{"formula": "HfIr6Ga5", "sg": "Immm", "xc": "DFT (r2SCAN)", "plasma energy [eV]": 4.63, "rms electron group velocity at EF [×10⁵ m/s]": 6.73, "λ × ρ0 [×10⁻¹⁶ Ω m²]": 16.0, "plasma frequency along the direction where it is lowest [eV]": 3.28, "ωp,max [eV]": 6.30, "ρ0λ along the best axis [×10⁻¹⁶ Ω m²]": 8.75}
{"formula": "PdMgSi2", "sg": "P21/m, monoclinic", "xc": "DFT (r2SCAN)", "plasma energy [eV]": 5.40, "rms electron group velocity at EF [×10⁵ m/s]": 9.09, "λ × ρ0 [×10⁻¹⁶ Ω m²]": 15.7, "plasma frequency along the direction where it is lowest [eV]": 2.66, "ωp,max [eV]": 6.44, "ρ0λ along the best axis [×10⁻¹⁶ Ω m²]": 11.0}
{"formula": "AuLa3N", "sg": "Ima2, orthorhombic", "xc": "r²SCAN+rVV10", "plasma energy [eV]": 3.01, "rms electron group velocity at EF [×10⁵ m/s]": 3.67, "λ × ρ0 [×10⁻¹⁶ Ω m²]": 20.9, "plasma frequency along the direction where it is lowest [eV]": 2.90, "ωp,max [eV]": 3.17, "ρ0λ along the best axis [×10⁻¹⁶ Ω m²]": 19.3}
{"formula": "AgCu3Zr8", "sg": "P4/mmm, tetragonal", "xc": "DFT (r2SCAN)", "plasma energy [eV]": 3.24, "rms electron group velocity at EF [×10⁵ m/s]": 3.72, "λ × ρ0 [×10⁻¹⁶ Ω m²]": 19.0, "plasma frequency along the direction where it is lowest [eV]": 2.77, "ωp,max [eV]": 3.45, "ρ0λ along the best axis [×10⁻¹⁶ Ω m²]": 15.8}
{"formula": "Zn4CuPdLa2", "sg": "Amm2, orthorhombic", "xc": "DFT (r2SCAN)", "plasma energy [eV]": 3.36, "rms electron group velocity at EF [×10⁵ m/s]": 4.60, "λ × ρ0 [×10⁻¹⁶ Ω m²]": 21.5, "plasma frequency along the direction where it is lowest [eV]": 2.71, "ωp,max [eV]": 3.85, "ρ0λ along the best axis [×10⁻¹⁶ Ω m²]": 17.6}
{"formula": "Sn2GaPd3", "sg": "Cmcm, orthorhombic", "xc": "DFT (r2SCAN)", "plasma energy [eV]": 5.97, "rms electron group velocity at EF [×10⁵ m/s]": 8.57, "λ × ρ0 [×10⁻¹⁶ Ω m²]": 12.7, "plasma frequency along the direction where it is lowest [eV]": 5.44, "ωp,max [eV]": 6.24, "ρ0λ along the best axis [×10⁻¹⁶ Ω m²]": 12.2}
{"formula": "Ni2BaGe2", "sg": "C2/m, monoclinic", "xc": "DFT (r2SCAN)", "plasma energy [eV]": 3.16, "rms electron group velocity at EF [×10⁵ m/s]": 4.66, "λ × ρ0 [×10⁻¹⁶ Ω m²]": 23.8, "plasma frequency along the direction where it is lowest [eV]": 2.95, "ωp,max [eV]": 3.34, "ρ0λ along the best axis [×10⁻¹⁶ Ω m²]": 23.1}
{"formula": "La2AlGe3", "sg": "Imm2", "xc": "DFT (r2SCAN)", "plasma energy [eV]": 3.57, "rms electron group velocity at EF [×10⁵ m/s]": 5.51, "λ × ρ0 [×10⁻¹⁶ Ω m²]": 22.6, "plasma frequency along the direction where it is lowest [eV]": 3.00, "ωp,max [eV]": 4.17, "ρ0λ along the best axis [×10⁻¹⁶ Ω m²]": 17.1}
{"formula": "SnZn2Sb2", "sg": "I4cm, tetragonal", "xc": "r²SCAN+rVV10", "plasma energy [eV]": 2.65, "rms electron group velocity at EF [×10⁵ m/s]": 5.85, "λ × ρ0 [×10⁻¹⁶ Ω m²]": 45.2, "plasma frequency along the direction where it is lowest [eV]": 2.56, "ωp,max [eV]": 2.84, "ρ0λ along the best axis [×10⁻¹⁶ Ω m²]": 39.7}
{"formula": "EuPdI4O12", "sg": "P1, triclinic", "xc": "DFT (r2SCAN)", "plasma energy [eV]": 0.33, "rms electron group velocity at EF [×10⁵ m/s]": 0.40, "λ × ρ0 [×10⁻¹⁶ Ω m²]": 231, "plasma frequency along the direction where it is lowest [eV]": 0.15, "ωp,max [eV]": 0.53, "ρ0λ along the best axis [×10⁻¹⁶ Ω m²]": 106}
{"formula": "Ga2Rh4NiMn", "sg": "P4/mmm, tetragonal", "xc": "DFT (r2SCAN)", "plasma energy [eV]": 3.96, "rms electron group velocity at EF [×10⁵ m/s]": 5.38, "λ × ρ0 [×10⁻¹⁶ Ω m²]": 23.0, "plasma frequency along the direction where it is lowest [eV]": 3.87, "ωp,max [eV]": 4.01, "ρ0λ along the best axis [×10⁻¹⁶ Ω m²]": 21.7}
{"formula": "NiCaGeSi", "sg": "Cmcm, orthorhombic", "xc": "DFT (r2SCAN)", "plasma energy [eV]": 4.85, "rms electron group velocity at EF [×10⁵ m/s]": 6.38, "λ × ρ0 [×10⁻¹⁶ Ω m²]": 14.0, "plasma frequency along the direction where it is lowest [eV]": 3.84, "ωp,max [eV]": 5.53, "ρ0λ along the best axis [×10⁻¹⁶ Ω m²]": 10.6}
{"formula": "Sc2Mg7", "sg": "P-31m", "xc": "DFT (r2SCAN)", "plasma energy [eV]": 2.44, "rms electron group velocity at EF [×10⁵ m/s]": 3.27, "λ × ρ0 [×10⁻¹⁶ Ω m²]": 30.1, "plasma frequency along the direction where it is lowest [eV]": 2.35, "ωp,max [eV]": 2.48, "ρ0λ along the best axis [×10⁻¹⁶ Ω m²]": 29.6}
{"formula": "MgNiCuGa", "sg": "F-43m", "xc": "DFT (r2SCAN)", "plasma energy [eV]": 7.50, "rms electron group velocity at EF [×10⁵ m/s]": 8.89, "λ × ρ0 [×10⁻¹⁶ Ω m²]": 7.84}
{"formula": "PdTi3O", "sg": "I4/mcm, tetragonal", "xc": "DFT (r2SCAN)", "plasma energy [eV]": 2.87, "rms electron group velocity at EF [×10⁵ m/s]": 2.52, "λ × ρ0 [×10⁻¹⁶ Ω m²]": 16.3, "plasma frequency along the direction where it is lowest [eV]": 2.53, "ωp,max [eV]": 3.44, "ρ0λ along the best axis [×10⁻¹⁶ Ω m²]": 12.4}
{"formula": "PdRh2Hf3", "sg": "P4/mmm, tetragonal", "xc": "DFT (r2SCAN)", "plasma energy [eV]": 5.61, "rms electron group velocity at EF [×10⁵ m/s]": 5.18, "λ × ρ0 [×10⁻¹⁶ Ω m²]": 8.53, "plasma frequency along the direction where it is lowest [eV]": 4.10, "ωp,max [eV]": 6.23, "ρ0λ along the best axis [×10⁻¹⁶ Ω m²]": 7.05}
{"formula": "VFe6Rh", "sg": "P4/mmm", "xc": "DFT (r2SCAN)", "plasma energy [eV]": 4.68, "rms electron group velocity at EF [×10⁵ m/s]": 5.17, "λ × ρ0 [×10⁻¹⁶ Ω m²]": 12.4, "plasma frequency along the direction where it is lowest [eV]": 4.44, "ωp,max [eV]": 4.79, "ρ0λ along the best axis [×10⁻¹⁶ Ω m²]": 11.9}
{"formula": "FeY3Si3", "sg": "C2/m, monoclinic", "xc": "DFT (r2SCAN)", "plasma energy [eV]": 1.19, "rms electron group velocity at EF [×10⁵ m/s]": 1.49, "λ × ρ0 [×10⁻¹⁶ Ω m²]": 57.1, "plasma frequency along the direction where it is lowest [eV]": 0.99, "ωp,max [eV]": 1.37, "ρ0λ along the best axis [×10⁻¹⁶ Ω m²]": 44.6}
{"formula": "TlGd2", "sg": "P63/mmc, hexagonal", "xc": "DFT (r2SCAN)", "plasma energy [eV]": 1.99, "rms electron group velocity at EF [×10⁵ m/s]": 2.28, "λ × ρ0 [×10⁻¹⁶ Ω m²]": 32.1, "plasma frequency along the direction where it is lowest [eV]": 1.86, "ωp,max [eV]": 2.22, "ρ0λ along the best axis [×10⁻¹⁶ Ω m²]": 27.8}
{"formula": "GaPd2Ba2", "sg": "C2/c, monoclinic", "xc": "DFT (r2SCAN)", "plasma energy [eV]": 2.25, "rms electron group velocity at EF [×10⁵ m/s]": 4.31, "λ × ρ0 [×10⁻¹⁶ Ω m²]": 45.8, "plasma frequency along the direction where it is lowest [eV]": 1.51, "ωp,max [eV]": 3.00, "ρ0λ along the best axis [×10⁻¹⁶ Ω m²]": 27.5}
{"formula": "Ga8Ag2Rh", "sg": "C2/m, monoclinic", "xc": "DFT (r2SCAN)", "plasma energy [eV]": 5.07, "rms electron group velocity at EF [×10⁵ m/s]": 8.00, "λ × ρ0 [×10⁻¹⁶ Ω m²]": 16.4, "plasma frequency along the direction where it is lowest [eV]": 4.03, "ωp,max [eV]": 6.08, "ρ0λ along the best axis [×10⁻¹⁶ Ω m²]": 11.9}
{"formula": "Al5Ga5Ag2", "sg": "C2/m, monoclinic", "xc": "DFT (r2SCAN)", "plasma energy [eV]": 6.98, "rms electron group velocity at EF [×10⁵ m/s]": 10.0, "λ × ρ0 [×10⁻¹⁶ Ω m²]": 10.9, "plasma frequency along the direction where it is lowest [eV]": 6.20, "ωp,max [eV]": 7.72, "ρ0λ along the best axis [×10⁻¹⁶ Ω m²]": 9.05}
{"formula": "RuCaAs2", "sg": "P4/nmm, tetragonal", "xc": "DFT (r2SCAN)", "plasma energy [eV]": 5.52, "rms electron group velocity at EF [×10⁵ m/s]": 7.75, "λ × ρ0 [×10⁻¹⁶ Ω m²]": 15.8, "plasma frequency along the direction where it is lowest [eV]": 0.66, "ωp,max [eV]": 6.75, "ρ0λ along the best axis [×10⁻¹⁶ Ω m²]": 10.7}
{"formula": "In4Ir2Hf5", "sg": "Pbam, orthorhombic", "xc": "DFT (r2SCAN)", "plasma energy [eV]": 2.91, "rms electron group velocity at EF [×10⁵ m/s]": 5.37, "λ × ρ0 [×10⁻¹⁶ Ω m²]": 32.9, "plasma frequency along the direction where it is lowest [eV]": 1.28, "ωp,max [eV]": 4.53, "ρ0λ along the best axis [×10⁻¹⁶ Ω m²]": 14.4}